DFT results

Q: What does r²SCAN+rVV10 give for Cs₆HoS₄ (P6₃mc, no. 186) (remark: 4f levels left out)?
A: The ρ is 4.06 g/cm3.

Q: What does DFT-PBEsol give for SrTiPt (P4/nmm, no. 129) (lattice fixed to that of SrHfPt)?
A: The ρ_0 × λ (∥ c) is 115.5 10⁻¹⁶ Ω m².

Task: estimate the r²SCAN + SOC result for Pb₃Ti₂O₇ (I4/mmm, no. 139).
Answer: intrinsic thermopower at 900 K 114 μV K⁻¹

Task: estimate the TM result for CaAg2Se4 (I41/a).
Answer: mean atomic volume 23.7 Å³ per atom

Q: What does DFT-r2SCAN give for FeP4 (C2/c)?
A: The zz component of the Fe electric-field-gradient tensor in its principal axis system is 2.61 ×10²¹ V/m² and the Fe-site field-gradient asymmetry parameter is 0.01.

Task: estimate the DFT-r2SCAN result for FeCo2B (Pnma).
Answer: net magnetic moment μ 1.39 μ_B/atom

Task: estimate the DFT-r2SCAN result for perovskite Ti₃AlC.
Answer: titanium 3d density of states at the Fermi energy per eV per titanium atom 0.82, aluminum 3p density of states at the Fermi energy per eV per aluminum atom 0.028 and carbon 2p density of states at the Fermi energy per eV per carbon atom 0.030

Q: What does DFT-PBEsol give for ordered GaSb₀.₂₅As₀.₇₅ (P6₃mc, no. 186)?
A: The mean atomic volume is 24.1 Å³ per atom.